First-principles data

Ca2TiVN4 (R-3m) was studied in r²SCAN, where its cell volume (hexagonal axes) equals 268.8 Å³ and its number of formula units Z equals 3.